DFT results

Compound	Symmetry	System	Method	Remark	Result	observed
La3IrAg	Pnma	-	r2SCAN	-	electrons per atom (filled shells, La 5d) 2.2; band centre from the Fermi level (filled shells, La 5d) -1.92 eV; electrons per atom (filled shells, La 4f) 0.2; band centre from the Fermi level (filled shells, La 4f) -2.13 eV; electrons per atom (filled shells, Ir 5d) 7.9; band centre from the Fermi level (filled shells, Ir 5d) -2.93 eV	-
LiBaSH	P4/nmm	-	MACE-MPA-0 (machine-learned potential)	-	lowest optical phonon at the zone centre (negative if imaginary) -189.3 cm⁻¹	-
SrZr0.375Sn0.625O3	I4/mcm	chemically disordered alloy	r2SCAN	The cell didn't keep the structure that is given, since the atoms of one kind of site moved 0.33 Å together, so its values are those of a distorted form	mean lengths of the given structures bonds (Zr–O) 2.09 Å; mean lengths of the given structures bonds (Sn–O) 2.06 Å	-
NaLiSnF6	P312	in the NaLiTiF6 lattice	r2SCAN	-	static dielectric constant 6.0	-
FePd3Pt2	Cmmm	-	r2SCAN	-	elastic constant (C11) 275 GPa; elastic constant (C12) 185 GPa; elastic constant (C13) 180 GPa; elastic constant (C22) 279 GPa; elastic constant (C23) 183 GPa; elastic constant (C33) 272 GPa	-
Ti5MoPd4	P4/mmm	-	r2SCAN	-	states at the Fermi level 0.92 per eV per atom	-
3C-SiC	-	vanadium replacing Si, 6.25% V-doped	HSE06	doubtful	computed widest gap near the Fermi level 1.096 eV	undoped SiC (3C, F-43m): band gap = 2.3 eV (indirect)
I4/mmm In(110)/P4_2/mnm Bi2MgO6(110) stack	-	-	r²SCAN+rVV10 with HSE06 band edges	this method failed a lab check: a barrier's change between two metals on one substrate	electron barrier -1.26 eV; hole barrier 2.33 eV	-
Cu4Fe7In12TiO33	P-6	-	r²SCAN+U	-	density 6.19 g/cm³; energy above competing phases 11 meV/atom	-
InAl2P2As	P3m1	-	LDA	-	volume 22.4 Å³/atom	-
Ba8SrSb6	R-3	-	r²SCAN+rVV10	-	formation energy -1.26 eV/atom	-
Cs2Sb3O(PO4)3	P-1	-	r2SCAN	-	vibrational free energy (50 K) 76 meV/atom; vibrational free energy (100 K) 73 meV/atom; vibrational free energy (200 K) 59 meV/atom; vibrational free energy (298 K) 38 meV/atom; vibrational free energy (600 K) -59 meV/atom; vibrational free energy (1000 K) -242 meV/atom	-